Calculations on OTiZr3 (Pm-3m) with HSEsol+SOC yield a unit cell volume of 86.99 Å³ and a number of formula units Z of 1.

Calculations on Al3GaO4 (C2) with r2SCAN yield a unit cell volume of 204.6 Å³ and a number of formula units Z of 2.

Calculations on Ge2KNi2 (I4/mmm) with r2SCAN yield a conventional cell volume (10 atoms) of 202.5 Å³.

With r2SCAN-L, we obtain for As2CaGa2 (R-3m) a unit cell volume (hexagonal axes, 15 atoms) of 344.1 Å³.

Calculations on AgFeO6Ta (P312) with r2SCAN yield a cell volume V of 103.1 Å³, a number of atoms in the cell of 9 and a volume per atom of 11.45 Å³.

With r2SCAN+rVV10, we obtain for H3NaO6Sn2 (Cm) a volume of the conventional unit cell (Z = 2) of 254.4 Å³.

With PET-OMat-S (machine-learned potential), we obtain for IrMnSnTi (F-43m) a unit cell volume of 241.8 Å³ and a number of formula units Z of 4.

Calculations on AgCl (P63mc) with PBE+D3(BJ) yield a unit cell volume of 106.2 Å³ and a number of atoms in the cell of 4.

Calculations on rock salt NSc (Fm-3m) with r2SCAN yield a conventional cell volume (8 atoms) of 91.73 Å³ and a volume per atom of 11.47 Å³.

Calculations on ordered Sc0.5In0.5N (R-3m) with RPBE yield a unit cell volume (hexagonal axes) of 149.4 Å³ and a number of atoms in the cell of 12.

With r2SCAN+U, we obtain for Co2O12U5 (P-1) a unit cell volume (Z = 1) of 259.9 Å³ and a volume per atom of 13.68 Å³.

Calculations on HgTe2Zn (Pm) with r2SCAN yield a cell volume V of 509.7 Å³ and a number of formula units Z of 4.

With PBE, we obtain for Co5Ru (P-3m1) a volume of the conventional unit cell (Z = 2) of 138.0 Å³ and a volume per atom of 11.50 Å³.

With r2SCAN+SOC, we obtain for AgMo4 (I4/m) a volume of the conventional unit cell (10 atoms) of 159.7 Å³ and a volume per atom of 15.97 Å³.

Calculations on Cu2Se4SnZn (I-42m) with PET-OMat-S (machine-learned potential) yield a volume of the conventional unit cell (16 atoms) of 381.9 Å³.

With HSE06, we obtain for As2CaMgSr (Cmc21) a volume of the conventional unit cell (Z = 4) of 534.9 Å³.

With r2SCAN, we obtain for Mn2Se2S (P-1) a unit-cell volume (10 atoms) of 204.1 Å³.

With RPBE, we obtain for HfZrO4 (P21) a unit cell volume of 145.8 Å³, a number of atoms in the cell of 12 and a volume per atom of 12.15 Å³.

Calculations on CrB-type SiY with PBEsol yield a unit cell volume (Z = 4) of 168.6 Å³.

Calculations on O6S2Zr (P-3m1) with LDA yield a unit cell volume (Z = 1) of 122.6 Å³.

Calculations on Cl4Cu2KTl (I222) with r2SCAN yield a cell volume V (16 atoms) of 426.7 Å³.

With PBEsol, we obtain for F4InLu (C2/c) a unit cell volume of 429.9 Å³ and a number of atoms in the cell of 24.

With r2SCAN+U, we obtain for NiO6SiW (I41/amd) a conventional cell volume of 787.0 Å³ and a number of formula units Z of 8.

Calculations on In2AlGaS6 (P1) with SevenNet-l3i5 (machine-learned potential) yield a conventional cell volume of 255.7 Å³ and a number of atoms in the cell of 10.

With PBEsol, we obtain for Br3CaIn (Cmcm) a unit cell volume (20 atoms) of 622.5 Å³.

With HSE06, we obtain for CdO4V2 (I41/a) a unit cell volume (28 atoms) of 328.2 Å³.

Calculations on As2Cs3Cu3 (R-3m) with HSE06 yield a conventional cell volume (hexagonal axes, 24 atoms) of 750.0 Å³.

With r2SCAN+U+rVV10, we obtain for thulium iron garnet (Fe5O12Tm3) a unit cell volume of 1834 Å³ and a number of atoms in the cell of 160.

Calculations on Ag4Al5 (I4/mmm) with PET-OMat-S (machine-learned potential) yield a volume of the unit cell of 304.0 Å³ and a number of atoms in the cell of 18.

With PET-OMat-S (machine-learned potential), we obtain for HfNbO8Ti2 (Cmm2) a unit cell volume (Z = 2) of 279.0 Å³.

Calculations on AlAsSeZn (Pmn21) with r2SCAN yield a volume of the conventional unit cell (Z = 2) of 182.2 Å³ and a volume per atom of 22.78 Å³.

With r2SCAN+rVV10, we obtain for CuHgI4 (P-4m2) a volume of the conventional unit cell of 215.4 Å³ and a number of atoms in the cell of 6.